First-principles data

r2SCAN+rVV10 run on CCaMn (#129) finished: conventional cell volume (6 atoms) = 97.26 Å³
r2SCAN+rVV10 run on CdIn4Se8Zn (#216) finished: unit cell volume (56 atoms) = 1426 Å³, volume per atom = 25.46 Å³
r2SCAN+rVV10 run on Ti3AlC2 (P63/mmc) finished: unit cell volume = 151.2 Å³, number of formula units Z = 2
DFT-LDA run on AlInLa2 (#225) finished: cell volume V = 444.3 Å³, number of formula units Z = 4